{"formula": "WVS2Se2", "sg": "No. 156", "xc": "PBE+D3(BJ)", "volume of the unit cell (Z = 2) [Å³]": 218.1}
{"formula": "BaSn2P2", "sg": "No. 105", "xc": "r2SCAN+rVV10", "unit cell volume (Z = 4) [Å³]": 594.4, "volume per atom [Å³]": 29.72}
{"formula": "Be3HgTe3S", "sg": "R3m", "xc": "PBEsol", "unit-cell volume (hexagonal axes) [Å³]": 543.7, "number of formula units Z": 3}
{"formula": "C6H6GaIO2", "sg": "P-1", "xc": "HSE06+D3", "cell volume [Å³]": 414.4, "number of atoms in the cell": 32}
{"formula": "sulvanite-type Cu3TaS4", "xc": "HSE06", "cell volume (Z = 1) [Å³]": 173.7}
{"formula": "LuTlS2", "sg": "No. 166", "xc": "r2SCAN", "volume of the conventional unit cell (hexagonal axes) [Å³]": 301.3, "number of atoms in the cell": 12, "volume per atom [Å³]": 25.11}
{"formula": "rutile NbO2", "sg": "P42/mnm", "xc": "PBE", "unit-cell volume (Z = 2) [Å³]": 72.00}
{"formula": "Cs3CuS", "sg": "No. 194", "xc": "PBEsol", "volume of the conventional unit cell [Å³]": 506.3, "number of formula units Z": 2}
{"formula": "Mo2SbTe3", "sg": "P3m1", "xc": "PBE+D3(BJ)", "cell volume (Z = 2) [Å³]": 265.6}
{"formula": "Mg4RhCu", "sg": "No. 97", "xc": "PET-OMat-S (machine-learned potential)", "unit cell volume (12 atoms) [Å³]": 219.4}
{"formula": "Mg5Al16O3", "sg": "No. 107", "xc": "r2SCAN", "unit cell volume (Z = 2) [Å³]": 724.3, "volume per atom [Å³]": 15.09}
{"formula": "VTiGe2", "sg": "No. 187", "xc": "PBEsol", "unit cell volume (Z = 1) [Å³]": 59.91}
{"formula": "Sr2ZrSnO6", "sg": "No. 225", "xc": "PBEsol", "conventional cell volume (40 atoms) [Å³]": 550.0}
{"formula": "YTiZr6Cu4", "sg": "No. 107", "xc": "HSEsol", "volume of the conventional unit cell (24 atoms) [Å³]": 455.5}
{"formula": "Mg3Pt2PdGa3", "sg": "P-62m", "xc": "AM05", "volume of the unit cell [Å³]": 149.5, "number of atoms in the cell": 9}
{"formula": "Pt4AlTe4Br3", "sg": "No. 164", "xc": "r2SCAN+rVV10", "volume of the unit cell (24 atoms) [Å³]": 730.6, "volume per atom [Å³]": 30.44}